Crystal, Space group, System, Theory, Result
AuKTe2, "P4/mbm, tetragonal", -, r²SCAN+rVV10, atomic volume 32.7 Å3/atom
rock salt BaS, "Fm-3m, cubic", biaxially strained by -2% in the (001) plane, PBEsol on HSE06 bands + spin-orbit coupling, "orientation-averaged electron mobility at 300 K 44.77 cm² V⁻¹ s⁻¹; mean electron mobility in the plane of strain at 300 K 44.72 cm² V⁻¹ s⁻¹; 300 K electron mobility, perpendicular to the plane of strain 44.88 cm² V⁻¹ s⁻¹"